{"compound": "PbO2", "space_group": "C2/m", "system": "at 600 K", "method": "r2SCAN", "median speed of the phonons responsible for heat conduction along the easiest heat-flow direction [km s⁻¹]": 2.0, "median τ of heat-carrying phonons along the κ_max direction [ps]": 6.1}
{"compound": "tetragonal YB4(110) on top of monoclinic As2Te3(100)", "method": "r²SCAN+rVV10", "remark": "this method failed a lab check: work of separation", "interfacial work of separation [J m⁻²]": 2.02}